Simulation summary

CaRh2Sn (No. 123) by r2SCAN → wavelength (dip in reflectance) 660 nm, reflectance (dip in reflectance) 54 %
TaNb2W (No. 216) by r2SCAN → permittivity at 633 nm (ε1) -2.0, permittivity at 633 nm (ε2) 17
dolomite-type MgSn(BO3)2, N substitutional on O (N_O) by HSE06 → transition level above valence band (0/-1) 3.23 eV, transition level below conduction band (0/-1) 2.61 eV
ZnCr2Te4 (No. 227) by r2SCAN with spin–orbit coupling → orbital moments (spins along a, Cr) 0.018 μB, orbital moments (spins along a, Te) 0.008 μB
CoRuNi16 (No. 12), constrained to the CoRuCu16 lattice by HSE06 → density of states within about 0.4 eV of the Fermi level 0.300 states/eV per atom, spin polarisation near the Fermi level -28.54 %, largest spin moment on one atom 2.269 μB
ilmenite-type ZnTiO3, Ti vacancy (V_Ti) by r2SCAN with HSE06 band edges (remark: further charges may be stable) → zero phonon line (electron capture at charge 0) 2.64 eV, classical barrier to nonradiative capture (electron capture at charge 0) 0.02 eV
Ti4CoBi2 (I4/mcm), (110) surface, ending in 2 Bi over 2 Ti by r2SCAN → work function 4.46 eV
V3AsO(100) slab (No. 63) by r2SCAN → surface energy 1.25 J/m²
Hf5NbC3 (P31m) by optB86b-vdW → energy of formation -0.67 eV per atom
MnIr2O4 (Fd-3m) by r2SCAN+U → volume 12.0 Å³ per atom
AgCrOF4 (No. 2) by r2SCAN → Curie temperature 429 K, mean field temperature 897 K, Curie Weiss temperature 897 K
Y2HfIr3 (P4/mmm) by MS0 → density of states within about 0.2 eV of the Fermi level 0.406 states/eV per atom
DyVO4 (No. 141) by PBE → energy of formation -3.05 eV per atom
La4Bi2SbSe (P2/m) by r2SCAN+rVV10 → absorption of a small sphere in water (400 to 700 nm) 11 μm²/μm³, absorption of a small sphere in water (700 to 1350 nm) 3.4 μm²/μm³
amorphous Ge30As25Se45 by r2SCAN+rVV10 (remark: a learned potential made the glass) → harmonic heat capacity (100 K) 0.220 J/(g K), harmonic heat capacity (150 K) 0.267 J/(g K), harmonic heat capacity (200 K) 0.290 J/(g K), harmonic heat capacity (250 K) 0.303 J/(g K), harmonic heat capacity (300 K) 0.310 J/(g K), harmonic heat capacity (400 K) 0.318 J/(g K)
Ca2Sn2TeSeO12 (No. 5) by r2SCAN → mean electron mass 0.48 electron masses
InSnCrCl6 (No. 143), shear strain of +3% between the [1-100] and [11-20] directions by PBEsol+DMFT → largest lasting moment of a d shell in the paramagnet 3.034 μB, largest instantaneous moment of a d shell 3.194 μB
Y2RuRhAl (No. 44) by r2SCAN → states at the Fermi level per eV per atom of its element (Y 4d) 0.45, states at the Fermi level per eV per atom of its element (Ru 4d) 0.55, states at the Fermi level per eV per atom of its element (Rh 4d) 0.28, states at the Fermi level per eV per atom of its element (Al 3p) 0.36
InAlPAs (Pmm2) by evGW0@r2SCAN → calculated band gap 1.74 eV
Cmce LaOS(201) on F-43m InP(100) by r2SCAN+rVV10 with HSE06 band edges → valence offset (film less substrate) -0.348 eV, conduction offset (film less substrate) 0.783 eV
Cu2WS4/WS2 van der Waals heterostructure by r2SCAN+rVV10 with HSE06 band edges → electron barrier from the lower sheet into the upper -0.0545 eV
CaAl4As4Se (No. 160) by PBEsol → volume 24.6 Å³ per atom
Zn2TeSe (No. 156), H in an interstitial position (H_i) by HSE06 → transition level above valence band (+1/-1) 0.91 eV, transition level below conduction band (+1/-1) 0.59 eV
MnFe2Si (Fm-3m), +1.6% biaxial strain in the (110) plane by HSE06 (remark: doubtful) → lowest optical phonon at the zone centre (negative if imaginary) 195.4 cm⁻¹